DFT results

| crystal | symmetry | theory | remark | result |
|---|---|---|---|---|
| Cd2Zn2S3Se | P3m1, trigonal | rev-vdW-DF2 | - | cell volume 190.7 Å³; number of atoms in the cell 8 |
| AgCu7 | P-6m2, hexagonal | GFN1-xTB (tight binding) | - | volume of the conventional unit cell 127.9 Å³; number of formula units Z 1; volume per atom 15.99 Å³ |
| Am4CmN5 | I4/m, tetragonal | r²SCAN | - | cell volume V 313.8 Å³; number of atoms in the cell 20 |
| MgZn4S5 | R3m, rhombohedral | r²SCAN | - | volume of the unit cell (hexagonal axes) 605.0 Å³; number of formula units Z 3 |
| Ba2CuZn | R3m | DFT-LDA | - | unit cell volume (hexagonal axes) 393.0 Å³; number of formula units Z 3 |
| Pb6TeS2Se3 | Cm, monoclinic | revTPSS | - | unit cell volume 701.6 Å³; number of atoms in the cell 24 |
| K2Li2SeTe | P4mm, tetragonal | r2SCAN+D3(BJ) | - | volume of the unit cell 158.1 Å³; number of formula units Z 1 |
| Hg3Zn4S5Se2 | R3m, rhombohedral | MACE-MPA-0 (machine-learned potential) | - | conventional cell volume (hexagonal axes, Z = 3) 1002 Å³ |
| TlPb2Cl2F5 | C2/m, monoclinic | r2SCAN+rVV10 | - | unit cell volume (Z = 2) 357.8 Å³; volume per atom 17.89 Å³ |
| Cs3RbH4Se4 | P1, triclinic | GGA-PBEsol | - | unit cell volume 377.0 Å³; number of formula units Z 1 |
| Pb2SeTe | Pmc2_1, orthorhombic | GGA-PBEsol | - | cell volume V 255.8 Å³; number of formula units Z 2 |
| La7Ga3 | P6_3mc, hexagonal | r²SCAN | - | cell volume V 656.6 Å³; number of atoms in the cell 20; volume per atom 32.83 Å³ |
| C2HgN2 | I-42d, tetragonal | PET-OMAD-S+D3(BJ) (machine-learned potential) | - | cell volume V 805.1 Å³; number of formula units Z 8 |
| Au | P6/mmm | r²SCAN | - | cell volume V 18.82 Å³; number of atoms in the cell 1 |
| Mn3N | P6322 | HSE | not the ground state; doubtful | unit-cell volume (Z = 2) 113.1 Å³ |
| TaTi2Al6 | C222, orthorhombic | GGA-PBEsol | - | cell volume 296.7 Å³; number of atoms in the cell 18 |
| K2TlBr3 | Immm, orthorhombic | GGA-PBEsol | - | unit cell volume (Z = 2) 420.8 Å³ |
| ZnMoN2 | P6_3mc, hexagonal | r²SCAN | - | volume of the conventional unit cell (8 atoms) 83.97 Å³ |
| CS2 | Cmce, orthorhombic | r2SCAN+D3(BJ) | - | cell volume V 306.5 Å³; number of atoms in the cell 12 |
| InAs | - | r²SCAN | - | conventional cell volume 228.0 Å³; number of formula units Z 4 |
| TiNbRu4IrAl3 | Amm2, orthorhombic | PET-OMat-S (machine-learned potential) | - | volume of the conventional unit cell (Z = 2) 288.3 Å³ |
| foordite (SnNb2O6) | - | r²SCAN | - | unit cell volume (36 atoms) 469.1 Å³ |
| rock-salt InSe | Fm-3m | GGA-PBE | - | unit cell volume 209.6 Å³; number of atoms in the cell 8; volume per atom 26.20 Å³ |
| ZrCuSiAs | P4/nmm | r²SCAN | - | unit-cell volume 129.2 Å³; number of formula units Z 2 |
| CaCoCl5 | C2/c, monoclinic | GGA-PBEsol | - | unit-cell volume (28 atoms) 617.4 Å³ |
| BaCuSn | C2/m | r2SCAN+SOC | - | unit cell volume (12 atoms) 358.4 Å³ |
| HgF2 | Fm-3m | r²SCAN | - | unit cell volume (Z = 4) 170.8 Å³ |
| MgNiO2 | P4/mmm | GGA-PBEsol | doubtful | volume of the conventional unit cell 35.59 Å³; number of atoms in the cell 4 |
| C10H12CoN6O6 | C2/c, monoclinic | r2SCAN+rVV10 | - | conventional cell volume 1291 Å³; number of atoms in the cell 140 |
| Mo2InC | P-6m2 | GGA-PBEsol | - | volume of the unit cell 56.38 Å³; number of atoms in the cell 4; volume per atom 14.09 Å³ |
| zinc blende MnTe | - | MACE-MPA-0 (machine-learned potential) | - | volume of the conventional unit cell (Z = 4) 264.6 Å³ |
| C2H6N10O2 | P-1, triclinic | r2SCAN+D3(BJ) | - | unit cell volume 173.8 Å³; number of atoms in the cell 20 |